Compound  Symmetry  Theory  Theoretical E<sub>g</sub>^dir [eV]
Ba2SrAg3Sb3  P6322  hybrid DFT (HSE06)  1.02